Calculated properties

With PET-MAD-S 1.6 (machine-learned potential), we obtain for monoclinic InGaBAlP4 (#6) a cell volume V of 306.1 Å³ and a number of atoms in the cell of 16.
With PBEsol, we obtain for tetragonal Nb3Ru4Ni (#139) a cell volume V of 234.6 Å³ and a number of atoms in the cell of 16.
Calculations on monoclinic BaAg3Sb2 (#12) with MACE-MPA-0 (machine-learned potential) yield a cell volume V of 638.5 Å³, a number of formula units Z of 4 and a volume per atom of 26.61 Å³.
Calculations on hexagonal AgNi3In2 (#187) with RPBE yield a cell volume V (6 atoms) of 106.9 Å³.
With PBEsol, we obtain for orthorhombic GeTe2 (#60) a cell volume V of 345.9 Å³, a number of atoms in the cell of 12 and a volume per atom of 28.82 Å³.
Calculations on BiTeCl (P63mc) with PET-OMat-S+D3(BJ) (machine-learned potential) yield a cell volume V (Z = 2) of 196.3 Å³ and a volume per atom of 32.71 Å³.
Calculations on K2NiF4-type Ca2GeO4 with r2SCAN yield a cell volume V of 164.0 Å³, a number of atoms in the cell of 14 and a volume per atom of 11.71 Å³.
Calculations on rhombohedral Ga5N2As2Sb (#160) with PET-OMAD-S (machine-learned potential) yield a cell volume V (hexagonal axes, 30 atoms) of 564.7 Å³.
Calculations on orthorhombic Ag2GeTe3 (#36) with MACE-MPA-0 (machine-learned potential) yield a cell volume V of 778.8 Å³, a number of atoms in the cell of 24 and a volume per atom of 32.45 Å³.
With r2SCAN, we obtain for tetragonal Li4GaBr5 (#87) a cell volume V of 461.0 Å³ and a number of formula units Z of 2.
Calculations on monoclinic Sr5PtAg (#11) with r2SCAN yield a cell volume V of 560.3 Å³ and a number of formula units Z of 2.
With r2SCAN, we obtain for rhombohedral SrAu6Si (#166) a cell volume V (hexagonal axes, Z = 3) of 517.4 Å³.
With PET-OMat-S (machine-learned potential), we obtain for rhombohedral Sb (R-3m) a cell volume V (hexagonal axes, 6 atoms) of 192.2 Å³ and a volume per atom of 32.04 Å³.
Calculations on orthorhombic LiTlCdCl4 (#36) with r2SCAN yield a cell volume V (Z = 4) of 713.2 Å³.
Calculations on cubic MgCuSn (#216) with PW91 yield a cell volume V of 242.9 Å³ and a number of formula units Z of 4.
With HSE06+D3(BJ), we obtain for monoclinic HfTiSe2Te2 (#6) a cell volume V of 145.2 Å³ and a number of formula units Z of 1.